DFT results

Crystal; Space group; Case; Functional; Result
Sc8OSe4S3; R-3m; -; DFT (r2SCAN); "shortest Sc–O distance 2.38 Å; shortest Sc–S distance 2.52 Å; shortest Sc–Se distance 2.75 Å"
Np₂LiCsTe₄; Cmcm, #63; -; r²SCAN+rVV10; "mean Bader charge on cesium atoms 0.76 e; mean Bader charge on lithium atoms 0.87 e; mean Bader charge on neptunium atoms 1.68 e; mean Bader charge on tellurium atoms -1.25 e"
AgMnP2O7; P21/c; -; r²SCAN+U; compression modulus 78 GPa
SnS₂; R-3m, #166; electrons; r²SCAN+SOC; "S at carrier concentration 1e+18 cm⁻³ and T = 600 K -638 uV/K; S at carrier concentration 1e+19 cm⁻³ and T = 600 K -440 uV/K; S at carrier concentration 1e+20 cm⁻³ and T = 600 K -247 uV/K; S at carrier concentration 1e+21 cm⁻³ and T = 600 K -89 uV/K"